Simulation summary

crystal & space group & theory & result \\
\hline
SrPt$_2$Cd$_4$ & P4$_2$/mnm & r2SCAN meta-GGA & C11 100 GPa; C12 60.1 GPa; C13 72.7 GPa; C33 126 GPa; C44 27.5 GPa; C66 25.6 GPa \\
CaTiTeO$_6$ & P312 & r2SCAN meta-GGA & C11 254 GPa; C12 123 GPa; C13 58.0 GPa; C33 119 GPa; C44 45.9 GPa; C15 -15.0 GPa \\
Y4GeTeS2 & P2/m & r2SCAN meta-GGA & C46 20.6 GPa \\
Nb$_2$Rh$_3$Pt$_3$ & Pmmm & r2SCAN meta-GGA & C44 159 GPa; C55 159 GPa; C66 157 GPa \\